Simulation summary

We ran BEEF-vdW on Ti2VMoC4 [R3m] and found that its unit cell volume (hexagonal axes) is 238.4 Å³ and its number of formula units Z is 3.

When InGa2AlS6 [R3] is calculated with MACE-MPA-0 (machine-learned potential), the cell volume V (hexagonal axes, 30 atoms) is 582.9 Å³.

When CaCoPH [R-3m] is calculated with DFT (PBEsol), the volume of the unit cell (hexagonal axes, Z = 6) is 336.3 Å³.

When Sc3BiN [Pm-3m] is calculated with r2SCAN meta-GGA, the conventional cell volume is 90.38 Å³ and the number of formula units Z is 1.

When Na11Tl3Mn2O9 [P3] is calculated with PBE+U, the conventional cell volume (25 atoms) is 439.2 Å³.

When FeCoPt2 [Cmmm] is calculated with DFT (PBEsol), the unit cell volume is 422.8 Å³, the number of atoms in the cell is 32 and the volume per atom is 13.21 Å³.

We ran r2SCAN meta-GGA on BaLaAg2 [Pmn2_1] and found that its unit cell volume is 256.2 Å³ and its number of formula units Z is 2.

We ran GAM on NbNi2Al3 [P4/mmm] and found that its unit-cell volume is 80.99 Å³ and its number of formula units Z is 1.

We ran r2SCAN meta-GGA on MgAg2Cu [Fm-3m] and found that its volume of the conventional unit cell is 254.3 Å³ and its number of formula units Z is 4.

When La2N [P-3m1] is calculated with WC, the volume of the conventional unit cell is 75.73 Å³ and the number of atoms in the cell is 3.

We ran DFT (PBEsol) on Ni2GeSi [Pmn2_1] and found that its volume of the conventional unit cell (8 atoms) is 99.70 Å³ and its volume per atom is 12.46 Å³.

When Zr4V2Ge5 [Ibam] is calculated with PET-OMat-S (machine-learned potential), the conventional cell volume is 769.8 Å³, the number of formula units Z is 4 and the volume per atom is 17.50 Å³.

We ran r²SCAN+rVV10 on PtSbSe4 [C2/m] and found that its cell volume (12 atoms) is 287.8 Å³.

When AuAg [P4/nmm] is calculated with WC, the volume of the unit cell (4 atoms) is 69.23 Å³.

We ran LC-ωPBE on Hg3SeTe2 [C2] and found that its unit cell volume (12 atoms) is 363.3 Å³.

We ran DFT (PBEsol) on Fe3Pt2Co5 [P4/mmm] and found that its volume of the unit cell (10 atoms) is 117.3 Å³ and its volume per atom is 11.73 Å³.